Calculated properties

crystal; symmetry; functional; remark; total spin moment per formula unit [μB]
Cs4Sc3GaP8S28; C2, No. 5; HSEsol; -; 0.00
Rb8C2I3Br3; R-3m, No. 166; r²SCAN; -; 0.00
CsNa2Be6(BO3)5; C2, No. 5; r²SCAN; -; 0.00
Ta2WB2C2; P-6m2, No. 187; r²SCAN; -; 0.00
SrGePN3; Pna21; r2SCAN+rVV10; -; 0.00
CaGa10O16; R3m; r²SCAN; -; 0.00
BiScO4; Pca21, No. 29; r²SCAN; -; 0.00
Ta3Co2SiC; Fd-3m; r²SCAN; the magnetic order is undecided; 2.01
lithium aluminum disulfide (LiAlS2); R-3m, No. 166; r²SCAN; -; 0.00
chromium diselenide (CrSe2); Pa-3, No. 205; r2SCAN+rVV10; another spin order may be lower; 2.14
MnCo2Zn; Fm-3m, No. 225; r²SCAN; other calculations of this phase find no net moment; 5.88
TiNb3Te3I5; R3m, No. 160; r2SCAN+rVV10; -; 2.00
Co2AlSi; P4/mmm; GAM; -; 1.19
PbMgF6; R-3, No. 148; r²SCAN; -; 0.00
stannite copper magnesium tin sulfide; -; r2SCAN+rVV10; -; 0.00
Ni5RhIn3Pb3; Pmm2; r²SCAN; -; 0.00
B2 CoFe; -; WC; -; 4.45
CaSc35Sb18P18; P3m1, No. 156; r²SCAN; -; 0.00
FeCoGa; I4mm; BEEF-vdW; other calculations of this phase find no net moment; 3.73
Cu2CrSe4; C2, No. 5; r2SCAN+rVV10; -; 0.19
Sr2CoAuP2; P-6m2; MGGAC; "doubtful; another spin order may be lower"; 1.68
HgZnSe2; P-4m2, No. 115; r2SCAN+rVV10; -; 0.00
RbSrCl3; R-3, No. 148; r2SCAN+rVV10; -; 0.00
strontium trisulfide (SrS3); P4bm, No. 100; r²SCAN; -; 0.00